Computed values

Ba2Pd6ZnP (space group R-3m) / DFT-r2SCAN / unscreened plasma energy of the conduction electrons 1.49 eV / lowest principal unscreened plasma frequency 0.98 eV / lowest plasmon energy 19.21 eV / percentage of solar radiation absorbed by an opaque slab 48 % / daylight transmittance of a 10 nm film 27 % / hyperbolic spectral bandwidth Δ(ħω) 0.00 eV
zirconium tin nitride (Zr4SnN3) (space group P6_3/mmc) / DFT-r2SCAN / free-carrier plasma frequency 4.25 eV / rms Fermi velocity ⟨v_F²⟩^(1/2) 5.33 ×10⁵ m/s / interconnect figure of merit ρλ 15.3 ×10⁻¹⁶ Ω m² / lowest plasma frequency ωp 3.53 eV / largest intraband plasma frequency 4.56 eV / ρλ product along the best axis 13.1 ×10⁻¹⁶ Ω m²
silver aluminum chloride (AgAlCl5) (space group C2/c) / r2SCAN+rVV10 / maximum phonon frequency 542 cm⁻¹ / highest longitudinal-optic mode frequency at the Brillouin zone centre 542 cm⁻¹ / average phonon frequency ⟨ω⟩ 186 cm⁻¹ / Debye temperature θD from the average phonon frequency 358 K / largest phonon DOS gap 83 cm⁻¹ / zero-point vibrational energy (ZPVE) 34.7 meV atom⁻¹
zinc indium silicide (Zn3InSi) (space group Pm) / DFT-r2SCAN / ΔHf 0.0 eV/atom
Sc5Ga2Ge (space group I4/mcm) / DFT-r2SCAN / net spin moment 0.1 Bohr magnetons per atom
C12H12N2O8S (space group P-1) / r2SCAN+rVV10 / cell volume per atom 9 Å^3/atom
CuGaS2(110) (I-42d)/Si3Ge(112) (P-4m2) [diamond structure (110)] / r2SCAN+rVV10 with HSE06 band edges / hole barrier from CuGaS2 into Si3Ge -0.909 eV / electron barrier from Si3Ge into CuGaS2 0.449 eV
cesium samarium manganese selenide (CsSmMnSe3) (space group Cmcm), temp. 600 K / r2SCAN+rVV10 / lattice thermal conductivity 0.69 W/(m K) / lattice thermal conductivity without isotope scattering 0.69 W/(m K) / lattice thermal conductivity of a polycrystal with 100 nm grains 0.60 W/(m K) / lattice contribution to the thermal diffusivity 0.52 mm²/s / volumetric heat capacity at constant volume 1.32 MJ/(m³ K) / heat-capacity-weighted phonon–phonon linewidth in per cent of frequency 4.5